Calculated properties

With DFT (PBEsol), we obtain for ordered AlSb0.75As0.25 (P-43m) a cell volume per atom of 27.6 Å3/atom.
Calculations on alpha-MnO2 with a study of an altermagnet's splitting in HSE06 (with r2SCAN's k-mesh correction) yield an average altermagnetic spin splitting (HSE06) of 0.086 eV.